DFT results

compound; space group; theory; result
RuSnTe; P2_1/c, No. 14; DFT-r2SCAN; "electron density-of-states effective mass 1.4 mₑ; effective conduction band density of states (300 K) 4.3e+19 cm⁻³; energy offset of the second conduction band from the first 0.44 eV; hole effective mass 0.70 mₑ; valence-band density-of-states effective mass 1.7 mₑ; effective valence band density of states (300 K) 5.4e+19 cm⁻³"
In4AuIr; P4/mmm, No. 123; DFT-r2SCAN; "Im ε_inter at ħω = 3 eV 18; Im ε_inter at ħω = 5 eV 5.5"